Simulation summary

| Compound | Symmetry | Functional | Imaginary part of the interband dielectric function at 3 eV | Imaginary part of the interband dielectric function at 5 eV |
|---|---|---|---|---|
| C49 hafnium disilicide | Cmcm | r2SCAN | 20 | 14 |